Computed values

Formula & Symmetry & Theory & Remark & Result \\
\hline
GdP & Fm-3m & PBEsol+SOC & other calculations of this phase find no net moment & net magnetic moment 6.94 μB per formula unit \\
Li11ZrAs5 & Cm & r2SCAN & - & total spin moment per formula unit 0.00 μB \\
Ni3Zn4 & P63/m & r2SCAN & - & magnetic moment 0.00 μB per formula unit \\
CrAgCs2F6 & P-3m1 & r2SCAN & another spin order may be lower & total magnetization per formula unit 3.0 μB \\